Simulation summary

With r2SCAN meta-GGA, we obtain for Pd5AuSn4 (space group Immm) an occupation n_5p per Sn atom of 2.5 and a DOS-weighted average of E − EF over occupied Sn 5p states of -3.57 eV.
Calculations on tetragonal Cu2Rh5Fe (space group I4/mmm, no. 139) with r2SCAN meta-GGA yield an occupation n_3d per Fe atom of 6.4, a DOS-weighted average of E − EF over occupied Fe 3d states of -3.62 eV, an occupation n_4d per Rh atom of 8.3, a DOS-weighted average of E − EF over occupied Rh 4d states of -2.75 eV, an occupation n_3d per Cu atom of 9.7 and a DOS-weighted average of E − EF over occupied Cu 3d states of -2.69 eV.
With r²SCAN+rVV10, we obtain for monoclinic NpAc2Na3Te6 (space group C2/m, no. 12) an occupation n_5s per Te atom of 1.7, an occupied Te 5s band center relative to the valence band maximum of -10.19 eV, an occupation n_5p per Te atom of 4.7 and an occupied Te 5p band center relative to the valence band maximum of -1.82 eV.
With r2SCAN meta-GGA, we obtain for TiO2-II an occupation n_3d per Ti atom of 1.9, an occupied Ti 3d band center relative to the valence band maximum of -3.23 eV, an occupation n_2p per O atom of 4.9 and an occupied O 2p band center relative to the valence band maximum of -2.41 eV.